Calculated properties

1. In2F3 in C2/m: r2SCAN shear modulus 17.8 GPa, modulus of elasticity in tension 46.1 GPa, Poisson ratio (ν) 0.29, ρ 5.29 g/cc, bulk modulus 35.0 GPa, elastic anisotropy index Aᵁ 0.77
2. PtLuGe in No. 62: r2SCAN shear modulus 59 GPa, modulus of elasticity in tension 156 GPa
3. Cr$_4$MgAgSe$_8$ in No. 216: r2SCAN shear modulus 16.9 GPa, modulus of elasticity in tension 47.0 GPa, Poisson ratio (ν) 0.39, ρ 5.27 g/cc, bulk modulus 71.0 GPa, elastic anisotropy index Aᵁ 0.12
4. Ga$_3$RuSc$_3$Ge$_2$ in No. 189: r2SCAN shear modulus 68.3 GPa, modulus of elasticity in tension 169 GPa, Poisson ratio (ν) 0.24, ρ 6.28 g/cc, bulk modulus 108 GPa, elastic anisotropy index Aᵁ 0.20
5. Al$_4$Ga$_2$Ca in No. 136: r2SCAN shear modulus 39.8 GPa, modulus of elasticity in tension 100 GPa, Poisson ratio (ν) 0.26, ρ 3.64 g/cc, bulk modulus 69.5 GPa, elastic anisotropy index Aᵁ 0.08
6. BaRbSb in No. 216: r2SCAN shear modulus 4 GPa, modulus of elasticity in tension 12 GPa
7. GaZn$_2$Sc$_2$ in No. 65: r2SCAN shear modulus 49.9 GPa, modulus of elasticity in tension 125 GPa, Poisson ratio (ν) 0.25, ρ 5.46 g/cc, bulk modulus 83.1 GPa, elastic anisotropy index Aᵁ 0.31
8. VMnLa$_2$S$_6$ in No. 14: r2SCAN shear modulus 30.6 GPa, modulus of elasticity in tension 81.4 GPa, Poisson ratio (ν) 0.33, ρ 4.55 g/cc, bulk modulus 78.0 GPa, elastic anisotropy index Aᵁ 1.0
9. Nb2PdGa3 in P63/mmc: r2SCAN shear modulus 90.0 GPa, modulus of elasticity in tension 230 GPa, Poisson ratio (ν) 0.28, ρ 9.00 g/cc, bulk modulus 174 GPa, elastic anisotropy index Aᵁ 0.02
10. In$_3$GeO$_6$ in No. 148: r2SCAN shear modulus 55 GPa, modulus of elasticity in tension 149 GPa
11. ordered Mg$_{0.5}$Cd$_{0.5}$O in No. 122: r2SCAN shear modulus 31.8 GPa, modulus of elasticity in tension 87.4 GPa, Poisson ratio (ν) 0.37, ρ 5.06 g/cc, bulk modulus 115 GPa, elastic anisotropy index Aᵁ 2.3
12. ordered Sn$_{0.25}$Ge$_{0.75}$ in No. 115: r2SCAN shear modulus 42 GPa, modulus of elasticity in tension 103 GPa
13. MoO$_3$ in No. 2: r2SCAN shear modulus 33.9 GPa, modulus of elasticity in tension 77.1 GPa, Poisson ratio (ν) 0.14, ρ 4.47 g/cc, bulk modulus 28.1 GPa, elastic anisotropy index Aᵁ 1.6 [experiment: MoO3 (molybdite, Pnma): density 4.72 g/cm³]
14. In$_3$Se$_2$S$_2$ in No. 166: r2SCAN+rVV10 shear modulus 19 GPa, modulus of elasticity in tension 50 GPa
15. Sr3Mg7Ge4 in C2/m: r2SCAN shear modulus 35.9 GPa, modulus of elasticity in tension 85.1 GPa, Poisson ratio (ν) 0.19, ρ 3.55 g/cc, bulk modulus 44.9 GPa, elastic anisotropy index Aᵁ 0.24
16. TaMgLaO$_5$ in No. 129: r2SCAN shear modulus 45 GPa, modulus of elasticity in tension 119 GPa
17. BiAu$_2$Sc$_2$ in No. 127: r2SCAN shear modulus 20.2 GPa, modulus of elasticity in tension 56.5 GPa, Poisson ratio (ν) 0.40, ρ 10.7 g/cc, bulk modulus 94.1 GPa, elastic anisotropy index Aᵁ 2.8
18. MnCu$_2$YSr$_2$O$_7$ in No. 46: r2SCAN+U shear modulus 64.8 GPa, modulus of elasticity in tension 166 GPa, Poisson ratio (ν) 0.28, ρ 5.51 g/cc, bulk modulus 125 GPa, elastic anisotropy index Aᵁ 0.25
19. BaYCuFeO5 in P4mm: r2SCAN+U shear modulus 65.0 GPa, modulus of elasticity in tension 166 GPa, Poisson ratio (ν) 0.28, ρ 6.10 g/cc, bulk modulus 105 GPa, elastic anisotropy index Aᵁ 1.3
20. PtTe$_2$ in No. 164: r2SCAN+D4 shear modulus 33 GPa, modulus of elasticity in tension 83 GPa
21. ZnHf$_2$ in No. 139: r2SCAN shear modulus 65.3 GPa, modulus of elasticity in tension 165 GPa, Poisson ratio (ν) 0.27, ρ 12 g/cc, bulk modulus 118 GPa, elastic anisotropy index Aᵁ 1.4
22. Rh$_3$As$_2$ in No. 115: r2SCAN shear modulus 60.8 GPa, modulus of elasticity in tension 165 GPa, Poisson ratio (ν) 0.36, ρ 9.86 g/cc, bulk modulus 189 GPa, elastic anisotropy index Aᵁ 0.26
23. Zn$_2$BaGeSi in No. 107: r2SCAN shear modulus 45.3 GPa, modulus of elasticity in tension 110 GPa, Poisson ratio (ν) 0.21, ρ 5.84 g/cc, bulk modulus 63.6 GPa, elastic anisotropy index Aᵁ 0.20
24. KYGeS4 in P21: r2SCAN+rVV10 shear modulus 17.6 GPa, modulus of elasticity in tension 44.1 GPa, Poisson ratio (ν) 0.25, ρ 3.14 g/cc, bulk modulus 28.1 GPa, elastic anisotropy index Aᵁ 1.1